Calculated properties

monoclinic tantalum molybdenum selenide (Ta$_{2}$MoSe$_{6}$) [C2/m, no. 12] by r2SCAN+rVV10 → real permittivity ε′ at 633 nm 12, imaginary relative permittivity (2nk) at 633 nm 7.2
tetragonal Nb-Ni-Zn compound NbNi$_{5}$Zn$_{2}$ [I4/mmm, no. 139] by r²SCAN → electronic density of states at the Fermi level N(E$_{F}$) 0.34 per eV per atom
LaBiScO2 [Cmcm] by r²SCAN (remark: elastically unstable) → density 6.85 g/cm³
tetragonal Ca-Zn compound Ca$_{4}$Zn [P-42$_{1}$c, no. 114] by r²SCAN → real permittivity ε′ at 633 nm -9.1, imaginary relative permittivity (2nk) at 633 nm 5.1
rhombohedral barium rhodium sulfide (Ba$_{6}$Rh$_{2}$S) [R-3, no. 148] by r²SCAN → V$_{zz}$(S) -1.00 ×10²¹ V/m², η of the EFG at S 0.00, S quadrupolar coupling magnitude 1.67 MHz, S NQR frequency ν$_{NQR}$ (highest line) 0.835 MHz
tetragonal barium cadmium fluoride (Ba$_{2}$CdF$_{6}$) [I4/mmm, no. 139], lattice fixed to that of Ba$_{2}$MgF$_{6}$ by HSE → average nearest-neighbour interatomic distance 2.296 Å, average Cd-site bond length (6 nearest neighbors) 2.084 Å
Mn₃YBa₄O₁₂(011̄2) slab [R3̄m, no. 166], outermost layer BaO, subsurface Ba by r²SCAN → perpendicular relaxation of the outermost barium atoms away from the slab's central plane -0.27 Å, perpendicular relaxation of the outermost oxygen atoms away from the slab's central plane -0.13 Å
orthorhombic Mn-Pt-Cu-Ag compound Mn$_{4}$Pt$_{2}$CuAg [C222, no. 21], (001) biaxial strain, ε = +3% by GGA-PBEsol → d$_{max}$ from Ag to its first coordination shell 2.772 Å, strain perpendicular to the (001) plane -1.490 %